At the r²SCAN level, Ca₂FeAuN (calcium iron gold nitride) in P4/mmm, #123 shows a ħω_p (intraband, unscreened) of 3.30 eV, a lowest principal unscreened plasma frequency of 2.82 eV, a first (lowest) plasmon energy of 1.28 eV, a photon-energy span of the clear window above the plasmon of 0.00 eV, a total solar absorptance of an opaque surface of 52 % and a VLT (10 nm film) of 29 %. At the r²SCAN level, Mg3PdGa in Pm shows a ħω_p (intraband, unscreened) of 4.97 eV, a lowest principal unscreened plasma frequency of 4.32 eV, a first (lowest) plasmon energy of 12.28 eV, a Q_LSP (−ε′/ε″) at 633 nm of 0.70, a total solar absorptance of an opaque surface of 27 % and a VLT (10 nm film) of 18 %. According to r²SCAN, intermetallic Ca₅Pd₆Sn in Immm, #71 has a ħω_p (intraband, unscreened) of 3.85 eV, a lowest principal unscreened plasma frequency of 3.45 eV, a first (lowest) plasmon energy of 9.96 eV, a Q_LSP (−ε′/ε″) at 633 nm of 0.92, a total solar absorptance of an opaque surface of 33 % and a VLT (10 nm film) of 46 %. At the r2SCAN+rVV10 level, Y₅Se₆ (yttrium selenide) in C2/m, #12 shows a ħω_p (intraband, unscreened) of 4.24 eV, a lowest principal unscreened plasma frequency of 3.80 eV, a first (lowest) plasmon energy of 1.97 eV, a photon-energy span of the clear window above the plasmon of 0.88 eV, a Q_LSP (−ε′/ε″) at 633 nm of 0.06 and a total solar absorptance of an opaque surface of 53 %. At the r2SCAN+rVV10 level, K₃Ag₂Cl₇ (potassium silver chloride) in I4/mmm, #139 shows a ħω_p (intraband, unscreened) of 2.55 eV, a lowest principal unscreened plasma frequency of 0.24 eV, a first (lowest) plasmon energy of 1.88 eV, a photon-energy span of the clear window above the plasmon of 3.93 eV, a Q_LSP (−ε′/ε″) at 633 nm of 0.38 and a total solar absorptance of an opaque surface of 57 %. According to r²SCAN, Pd₈Si₂Bi in C2/m, #12 has a ħω_p (intraband, unscreened) of 4.85 eV, a lowest principal unscreened plasma frequency of 4.13 eV, a Q_LSP (−ε′/ε″) at 633 nm of 0.26, a total solar absorptance of an opaque surface of 37 %, a VLT (10 nm film) of 27 % and a width of the hyperbolic region of 0.00 eV. According to r²SCAN, MgHf2Zr6 in P-6m2 has a ħω_p (intraband, unscreened) of 3.23 eV, a lowest principal unscreened plasma frequency of 1.78 eV, a first (lowest) plasmon energy of 15.97 eV, a Q_LSP (−ε′/ε″) at 633 nm of 0.24, a total solar absorptance of an opaque surface of 38 % and a VLT (10 nm film) of 23 %. According to r²SCAN, intermetallic V₃Mo₄ in R-3, #148 has a ħω_p (intraband, unscreened) of 7.19 eV, a lowest principal unscreened plasma frequency of 7.06 eV, a first (lowest) plasmon energy of 11.22 eV, a Q_LSP (−ε′/ε″) at 633 nm of 0.05, a total solar absorptance of an opaque surface of 33 % and a VLT (10 nm film) of 15 %.